r2SCAN+rVV10 gives CsMn2AsS (I4mm) a total magnetic moment of 0.00 μB per formula unit. GGA-PBE gives NaCrTe2 (P-3m1) a total magnetization of 3.0 μB per formula unit. r²SCAN gives Mn4OsSi (P2/m) (remark: another spin order may be lower) a total magnetic moment of 12.75 μB/formula unit. r²SCAN gives MgNi2GaH (P4/mmm) a net moment per formula unit of 0.00 μB.